Computed values

r2SCAN+rVV10 run on Li2Sn(BO3)2 [P-3] finished: unit cell volume (11 atoms) = 113.0 Å³, volume per atom = 10.27 Å³
PET-OMAD-S (machine-learned potential) run on ordered Ga0.75Al0.25P [P-4m2] finished: volume of the conventional unit cell (8 atoms) = 161.6 Å³
r2SCAN+rVV10 run on Cu3In2Sb4 [I4/mcm] finished: volume of the conventional unit cell = 744.8 Å³, number of atoms in the cell = 36
PBEsol run on NbSi4GeC4 [Cm] finished: unit cell volume (20 atoms) = 251.0 Å³, volume per atom = 12.55 Å³